Simulation summary

N2 bound to the Na atom in the +2% strained LiF(001) surface by CCSD(T) embedded in MP2 and periodic PBE-D3 → binding energy 0.102 eV